Calculated properties

r²SCAN+rVV10 shifted to the HSE06 gap run on AgSeS2O8 (C2/m) finished: n (λ = 589 nm, E at 45° to a) = 1.94, n(589 nm) at 5° from the b axis = 2.22, n (λ = 589 nm, E at 34° to c) = 2.48
r²SCAN shifted to the HSE06 gap run on BiGaGeO5 (C2/c) finished: n (λ = 589 nm, E at 11° to a) = 2.12, n (E ∥ b, λ = 589 nm) = 2.17, n (λ = 589 nm, E at 33° to c) = 2.18
r²SCAN shifted to the HSE06 gap run on Cs2Li3AlO4 (Ibam) finished: refractive index n_a at 589 nm = 1.74, n (E ∥ b, λ = 589 nm) = 1.74, refractive index n_c at 589 nm = 1.78
r²SCAN shifted to the HSE06 gap run on Cs2RbNpO5 (Immm) finished: refractive index n_a at 589 nm = 1.92, n (E ∥ b, λ = 589 nm) = 1.91, refractive index n_c at 589 nm = 1.94
r²SCAN+rVV10 shifted to the HSE06 gap run on C15H13Cl2NOS (P-1) finished: n(589 nm) at 36° from the b axis = 1.59, n (λ = 589 nm, E at 24° to a) = 2.04, n (λ = 589 nm, E at 30° to c) = 3.34
r²SCAN+U shifted to the HSE06 gap run on TaMoO4 (Cmmm) finished: refractive index n_a at 589 nm = 2.75, n (E ∥ b, λ = 589 nm) = 2.30, refractive index n_c at 589 nm = 2.56
r²SCAN shifted to the HSE06 gap run on CsRb2GeF7 (P4/mbm) finished: refractive index for 589 nm light polarised normal to the c axis = 1.46, refractive index n_c at 589 nm = 1.47
r²SCAN+rVV10 shifted to the HSE06 gap run on Ag(HF2)F3 (P-1) finished: refractive index n_a at 589 nm = 1.86, n (λ = 589 nm, E at 37° to c) = 2.05, n(589 nm) at 49° from the b axis = 2.39